{"compound": "LaCuHf2N4", "space_group": "Cmcm", "method": "hybrid DFT (HSE06)", "unit cell volume [Å³]": 404.6, "number of atoms in the cell": 32}